DFT results

Within MACE-MPA-0 (machine-learned potential), PdNi7Si8 in Pm, monoclinic is found to have a volume of the unit cell of 198.7 Å³ and a number of atoms in the cell of 16. Within rev-vdW-DF2, In3Te4Br in C2, monoclinic is found to have a conventional cell volume of 581.8 Å³, a number of formula units Z of 2 and a volume per atom of 36.36 Å³. Y2In2Se in R-3m, rhombohedral was studied in DFT-r2SCAN, where its unit cell volume (hexagonal axes) equals 419.8 Å³ and its number of formula units Z equals 3. Within DFT-r2SCAN, HfCo4Ge2 in P42/mnm is found to have a conventional cell volume of 185.6 Å³ and a number of formula units Z of 2. Cu2ZnCl4 in Fd-3m, cubic was studied in DFT-r2SCAN, where its unit cell volume (Z = 8) equals 1082 Å³. Sr5Au2O8 in I4/mmm was studied in DFT-r2SCAN, where its unit cell volume (30 atoms) equals 451.2 Å³. HgCd4S2Te3 in R3m, rhombohedral was studied in DFT-PBEsol, where its cell volume (hexagonal axes) equals 910.2 Å³ and its number of atoms in the cell equals 30. Within PET-MAD-S 1.6 (machine-learned potential), AuAgIn in F-43m, cubic is found to have a volume of the unit cell (Z = 4) of 267.6 Å³. Fe3Ni3Si2 in Pmmm, orthorhombic was studied in DFT-PBE, where its unit-cell volume equals 89.25 Å³ and its number of atoms in the cell equals 8. gallium(III) selenide in R-3c, rhombohedral was studied in SevenNet-l3i5 (machine-learned potential), where its unit cell volume (hexagonal axes, Z = 6) equals 684.8 Å³ and its volume per atom equals 22.83 Å³. MoAl4 in I4/m, tetragonal was studied in PET-MAD-S 1.6 (machine-learned potential), where its volume of the conventional unit cell equals 150.0 Å³, its number of atoms in the cell equals 10 and its volume per atom equals 15.00 Å³. HfZrSe4 in R-3m, rhombohedral was studied in DFT-PBE, where its volume of the conventional unit cell (hexagonal axes) equals 401.3 Å³ and its number of formula units Z equals 3. Within DFT-r2SCAN, γ-lithium beryllium silicate is found to have a volume of the conventional unit cell of 287.7 Å³ and a number of formula units Z of 4. Ga2AlPAs2 in P3m1 was studied in ωB97X, where its unit cell volume (6 atoms) equals 131.5 Å³ and its volume per atom equals 21.92 Å³. Within PET-OMat-S (machine-learned potential), Fe3CoPdNi in Pm is found to have a unit cell volume (Z = 1) of 72.90 Å³ and a volume per atom of 12.15 Å³. Within DFT-PBEsol, Cu4Al4S4Te3Se in Pm, monoclinic is found to have a volume of the unit cell of 344.4 Å³ and a number of atoms in the cell of 16. LaZn2GaAl in Imm2, orthorhombic was studied in DFT-PBEsol, where its unit cell volume (Z = 2) equals 191.1 Å³ and its volume per atom equals 19.11 Å³. Within PET-OMat-S (machine-learned potential), Mg3Cd3S4Se2 in P3m1, trigonal is found to have a conventional cell volume of 310.2 Å³, a number of formula units Z of 1 and a volume per atom of 25.85 Å³. Within DFT-PBEsol, AgAl in Pmma is found to have a unit cell volume of 64.45 Å³ and a number of atoms in the cell of 4. calcium orthostannate in P-62m, hexagonal was studied in DFT-r2SCAN, where its unit-cell volume (Z = 3) equals 266.7 Å³. Sn3Ge4C in P3m1, trigonal was studied in DFT-PBEsol, where its unit cell volume equals 190.3 Å³ and its number of atoms in the cell equals 8. Rb2SiAs2 in Ibam, orthorhombic was studied in r²SCAN+rVV10, where its unit cell volume (20 atoms) equals 633.2 Å³. AuScAsCl in P3m1, trigonal was studied in DFT (LDA) (remark: doubtful: it relaxed to a cell whose proportions differ from the given one's by over 8%), where its volume of the unit cell equals 88.25 Å³ and its number of formula units Z equals 1. Within DFT-r2SCAN, alpha-GeTe in R3m is found to have a unit cell volume (hexagonal axes, Z = 3) of 167.9 Å³.